Simulation summary

SrAs in Immm by PBEsol => unit cell volume 254.5 Å³, number of atoms in the cell 8, volume per atom 31.82 Å³
silver mercury tin telluride Ag2HgSnTe4 in P-42m by r2SCAN+rVV10 => unit cell volume (8 atoms) 266.5 Å³
InAlGaAs$_{3}$ in Cm by LDA => unit cell volume (24 atoms) 574.8 Å³
Na$_{6}$NHBr$_{2}$ in Fm-3m by r2SCAN => unit cell volume (40 atoms) 855.2 Å³
ordered In$_{0.25}$Ga$_{0.75}$N in P-4m2 by PET-OMat-S+D3(BJ) (machine-learned potential) => unit cell volume (8 atoms) 99.91 Å³
CoSiN2 in I-42d by HSE06+D3 => unit cell volume 161.3 Å³, number of formula units Z 4
ScHfP$_{2}$ in P4/mmm by SevenNet-0 (machine-learned potential) => unit cell volume 73.08 Å³, number of atoms in the cell 4, volume per atom 18.27 Å³
Mn$_{3}$Al$_{2}$Si in Cmmm by HSEsol (remark: doubtful) => unit cell volume (12 atoms) 167.8 Å³
half-Heusler LiCdP by SCAN => unit cell volume (12 atoms) 224.2 Å³, volume per atom 18.68 Å³
MgS in F-43m by r2SCAN+rVV10 => unit cell volume (8 atoms) 180.0 Å³
Ti$_{5}$SeS$_{3}$ in Cm by r2SCAN => unit cell volume (Z = 2) 303.7 Å³, volume per atom 16.87 Å³
MgHgPb$_{2}$As$_{4}$ in C2 by PBEsol => unit cell volume 470.2 Å³, number of formula units Z 2
LiBaSrPt$_{3}$ in R3m by r2SCAN+rVV10 => unit cell volume (hexagonal axes) 365.6 Å³, number of atoms in the cell 18
Cs$_{4}$ZnSb$_{2}$ in R-3m by HSE06 => unit cell volume (hexagonal axes, Z = 3) 1136 Å³
In$_{5}$Ga$_{3}$As$_{5}$Sb$_{3}$ in R3m by r2SCAN => unit cell volume (hexagonal axes) 1383 Å³, number of formula units Z 3
BiSb$_{5}$Te$_{8}$ in Immm by PBEsol => unit cell volume 917.9 Å³, number of atoms in the cell 28, volume per atom 32.78 Å³
BaCaZr$_{2}$O$_{6}$ in P4/mmm by rigid-ion Morse (force field) => unit cell volume 143.9 Å³, number of formula units Z 1
MgZn2O3 in P-3m1 by optB88-vdW => unit cell volume (6 atoms) 59.49 Å³
Ru$_{2}$Ni$_{2}$Cu$_{2}$AlGa in P4mm by PBEsol => unit cell volume 96.65 Å³, number of formula units Z 1, volume per atom 12.08 Å³
In$_{3}$GaAl$_{2}$As$_{6}$ in Pmm2 by r2SCAN => unit cell volume 305.9 Å³, number of atoms in the cell 12, volume per atom 25.49 Å³
PtRh$_{5}$Al$_{6}$ in Cmmm by PET-OMat-S (machine-learned potential) => unit cell volume (Z = 2) 329.4 Å³
BiAsN$_{2}$F$_{2}$ in C2/c by PBE+D3(BJ) => unit cell volume (Z = 4) 368.9 Å³, volume per atom 15.37 Å³
wurtzite AlAs in P6$_{3}$mc by MACE-MPA-0 (machine-learned potential) => unit cell volume 94.04 Å³, number of atoms in the cell 4, volume per atom 23.51 Å³
InAl$_{2}$AsTe$_{3}$ in Pmm2 by PBE => unit cell volume (7 atoms) 222.7 Å³, volume per atom 31.81 Å³
CsAuI2 in P63/mmc by HSE06+D3 => unit cell volume 323.8 Å³, number of formula units Z 2
BaZnO$_{2}$ in P3$_{1}$21 by PBEsol0 => unit cell volume 195.3 Å³, number of formula units Z 3
Nb3MoC2N2 in P3m1 by SCAN => unit cell volume (Z = 1) 85.08 Å³
ScZrNi2 in P4/mmm by HSE06 => unit cell volume (4 atoms) 64.93 Å³
ramsdellite TiO$_{2}$ in Pnma by r2SCAN => unit cell volume 136.0 Å³, number of formula units Z 4, volume per atom 11.33 Å³
Ag$_{2}$MnPbTe$_{4}$ in I-42m by PET-OMat-S (machine-learned potential) => unit cell volume 543.8 Å³, number of atoms in the cell 16
LiVC2O6 in R-3 by HSE06 => unit cell volume (hexagonal axes, Z = 3) 278.9 Å³, volume per atom 9.298 Å³
As$_{4}$Se$_{2}$S$_{3}$ in C2/c by r2SCAN+D4 => unit cell volume 933.5 Å³, number of formula units Z 4